We ran optB86b-vdW on vacancy-ordered double perovskite cesium hexabromopalladate(IV) [Fm-3m, no. 225] and found that its cell volume V (36 atoms) is 1180 Å³. When Ge3RhSr [I4mm, no. 107] is calculated with SevenNet-0 (machine-learned potential), the cell volume V (Z = 2) is 207.9 Å³ and the volume per atom is 20.79 Å³. When AlGaP2 [P-4m2, no. 115] is calculated with PBEsol, the cell volume V is 162.3 Å³ and the number of formula units Z is 2. When cristobalite-like boron phosphate is calculated with rVV10, the cell volume V (Z = 2) is 127.1 Å³. We ran PET-OMat-S (machine-learned potential) on Nb2Cu3 [I4/mmm] and found that its cell volume V (Z = 2) is 146.6 Å³. We ran r²SCAN+SOC on tungsten [Cccm, no. 66] and found that its cell volume V (12 atoms) is 195.9 Å³ and its volume per atom is 16.33 Å³. When rhombohedral neodymium oxyfluoride [R-3m, no. 166] is calculated with PBEsol, the cell volume V (hexagonal axes, Z = 6) is 258.3 Å³. We ran MACE-MPA-0 (machine-learned potential) on AlCHfNb [P6_3mc, no. 186] and found that its cell volume V is 126.2 Å³, its number of formula units Z is 2 and its volume per atom is 15.78 Å³. When InPd4Si3Sr2 [P-4m2, no. 115] is calculated with r²SCAN, the cell volume V is 195.7 Å³ and the number of atoms in the cell is 10. When Hg3Zn3SeTe5 [P3m1] is calculated with r²SCAN, the cell volume V (Z = 1) is 371.6 Å³. We ran MACE-MPA-0 (machine-learned potential) on calcium zirconate [Cm, no. 8] and found that its cell volume V (30 atoms) is 405.0 Å³. When CGePb [P-3m1, no. 164] is calculated with r²SCAN, the cell volume V is 122.4 Å³, the number of formula units Z is 2 and the volume per atom is 20.41 Å³. We ran PW91 on HfC2 [P6/mmm] and found that its cell volume V (Z = 1) is 29.26 Å³ and its volume per atom is 9.755 Å³. We ran r²SCAN on Sc4IrCu2Zn [R-3m] and found that its cell volume V (hexagonal axes) is 413.9 Å³, its number of atoms in the cell is 24 and its volume per atom is 17.25 Å³. When PdSnTi6 [Pm-3, no. 200] is calculated with PET-OMAD-S (machine-learned potential), the cell volume V is 130.7 Å³ and the number of formula units Z is 1. We ran PBEsol on Au2CuSn4 [C2/m, no. 12] and found that its cell volume V (Z = 2) is 307.9 Å³. We ran LDA on Ba5In4S7Te4 [Imm2, no. 44] and found that its cell volume V (40 atoms) is 1188 Å³. When Ag3Pt [I4/mmm, no. 139] is calculated with HSE12+SOC, the cell volume V (Z = 2) is 134.6 Å³ and the volume per atom is 16.82 Å³. We ran LC-ωPBE on Al5As4B2Sb3 [R3m, no. 160] and found that its cell volume V (hexagonal axes, 42 atoms) is 912.9 Å³ and its volume per atom is 21.74 Å³. When AgF6MgNi [C2/c, no. 15] is calculated with r²SCAN+U, the cell volume V (36 atoms) is 442.8 Å³. When Rh2Sb [Fm-3m, no. 225] is calculated with r²SCAN, the cell volume V (12 atoms) is 215.8 Å³. When Rh4RuTi5 [P4/mmm, no. 123] is calculated with PET-OMat-S (machine-learned potential), the cell volume V is 149.0 Å³ and the number of atoms in the cell is 10. We ran SCAN on AuCl3 [P21/c] and found that its cell volume V (16 atoms) is 436.8 Å³ and its volume per atom is 27.30 Å³. When Hf2O6Te [P2_1/c, no. 14] is calculated with r²SCAN+rVV10, the cell volume V is 916.6 Å³ and the number of formula units Z is 8. We ran r²SCAN+U on F4K2V [I4/mmm, no. 139] and found that its cell volume V (Z = 2) is 222.9 Å³ and its volume per atom is 15.92 Å³. When Al6Mg9Na8P16Si [P1, no. 1] is calculated with HSEsol, the cell volume V (40 atoms) is 818.0 Å³ and the volume per atom is 20.45 Å³. We ran AM05 on TiZn [P-6m2] and found that its cell volume V (2 atoms) is 29.94 Å³ and its volume per atom is 14.97 Å³. We ran r²SCAN+D3(BJ)-ATM on GeLi2RaSe4 [I-42m, no. 121] and found that its cell volume V is 423.3 Å³, its number of formula units Z is 2 and its volume per atom is 26.46 Å³. When AgCdO4V [Cmcm, no. 63] is calculated with r²SCAN, the cell volume V is 377.7 Å³, the number of formula units Z is 4 and the volume per atom is 13.49 Å³. When Fe3Mn3Si2 [Im-3m, no. 229] is calculated with PBE, the cell volume V (32 atoms) is 367.0 Å³ and the volume per atom is 11.47 Å³. When BaHfN2 [I-42d, no. 122] is calculated with r²SCAN+D3(BJ), the cell volume V is 302.4 Å³ and the number of atoms in the cell is 16. When spinel zinc indate is calculated with MACE-MPA-0 (machine-learned potential), the cell volume V (Z = 8) is 740.2 Å³.